Simulation summary

r2SCAN+rVV10 with HSE06 band edges predicts that triclinic HfZrO4(110) [baddeleyite (110)] grown on MgF2(101) has a valence offset (film less substrate) of 2.65 eV and a conduction offset (film less substrate) of -1.61 eV.
r2SCAN+rVV10 predicts that P1 S2 Se3 Th6 [C2/m, no. 12] has an interband ε2 (0.5 eV) of 49, an interband ε2 (0.75 eV) of 52, an interband ε2 (1 eV) of 38, an interband ε2 (1.25 eV) of 21, an interband ε2 (1.5 eV) of 11 and an interband ε2 (2 eV) of 5.0.
r2SCAN meta-GGA gives Fe1 Ir2 Mn1 [P4/mmm, no. 123] a states at the Fermi level per eV per atom of its element (Mn 3d) of 0.25, a states at the Fermi level per eV per atom of its element (Fe 3d) of 0.42 and a states at the Fermi level per eV per atom of its element (Ir 5d) of 0.44.
r2SCAN+rVV10 gives As1 Ba4 Br2 S1 [P2/m, no. 10] a resistivity times mean free path along worst axis of 38.3 ×10⁻¹⁶ Ω m².
r2SCAN+rVV10 predicts that the (310) surface of K2AuSb [Cmcm] (ending in half a plane of K over Sb, half a plane of K and 2 Au) has a tensile surface stress averaged over directions of 0.2 N/m.
r2SCAN meta-GGA predicts that TiRu2AgAl2 [Cmmm] has a volume of 14.3 Å³ per atom.
r2SCAN meta-GGA gives AlB2-type TaB2 [P6/mmm] (at 300 K) a frequency below which heat is carried (50%) of 114 cm-1 and a frequency below which heat is carried (90%) of 156 cm-1.
MACE-MPA-0 (machine-learned potential) gives Co4 Ir1 Ti1 [F-43m, no. 216] (remark: without LO-TO splitting) a top optical phonon of 286 cm⁻¹.
SOGGA gives Mg1 Ni1 Pd1 Sc1 [F-43m, no. 216] a lowest optical phonon at the zone centre (negative if imaginary) of 119.1 cm⁻¹.
r2SCAN meta-GGA gives Ca1 In5 Rh2 [Immm, no. 71] a volume of 22.5 Å³ per atom.
r2SCAN+rVV10 predicts that C8H24Cl2N2O [C2/c] has a hole mass (at 13° from c) of 38 m_e and a hole mass (along b) of 41 m_e.
r2SCAN meta-GGA gives Ga1 Ir1 La2 Rh1 [P4/nmm, no. 129] a states at the Fermi level per eV per atom of its element (La 5d) of 0.51, a states at the Fermi level per eV per atom of its element (La 4f) of 0.039, a states at the Fermi level per eV per atom of its element (Rh 4d) of 0.19, a states at the Fermi level per eV per atom of its element (Ir 5d) of 0.13, a states at the Fermi level per eV per atom of its element (Ga 4s) of 0.020 and a states at the Fermi level per eV per atom of its element (Ga 4p) of 0.38.